Simulation summary

Formula & Symmetry & Functional & Cell volume V (Z = 2) [Å³] \\
\hline
V3WO8 & Cmmm & r²SCAN & 248.4 \\